DFT results

compound  symmetry  method  result
monoclinic BaPtAs<sub>2</sub>  P2/m  r²SCAN+rVV10  elastic constant (C44) 33.5 GPa; elastic constant (C55) 28.8 GPa; elastic constant (C66) 64.2 GPa; elastic constant (C15) -17.0 GPa; elastic constant (C25) -30.2 GPa; elastic constant (C35) 0.6 GPa
La4IrPtAu2  P2/m  DFT-r2SCAN  shear modulus 26.2 GPa; Young's modulus 69.5 GPa; Poisson ratio 0.33; density 9.81 g/cm³; hydrostatic bulk modulus 66.9 GPa; universal anisotropy index 0.82